Calculated properties

Crystal, Symmetry, Method, Energy of formation [eV/atom]
Al5N3As2, Cm, SOGGA, -0.74